PuGa₂ (P6/mmm) was studied in r2SCAN, where its DOS(EF) equals 0.74 per eV per atom.
Within r2SCAN + SOC, electrons in BaMg2Sb2 (P-3m1) (remark: The undoped crystal's own electrons and holes change the coefficient by 10 μV/K or more up to 10¹⁸ per cm³ at 900 K, and the second set's often at heavier doping and lower temperature too. Those values hang on the gap, and on giving electrons and holes the same relaxation time. r2SCAN usually makes a gap too narrow. HSE06 gives these bands a gap of 1.14 eV) is found to have a peak relaxation-time-normalized power factor at 300 K of 16 ×10¹⁰ W/(m K² s), a peak relaxation-time-normalized power factor at 600 K of 43 ×10¹⁰ W/(m K² s) and a peak relaxation-time-normalized power factor at 900 K of 68 ×10¹⁰ W/(m K² s).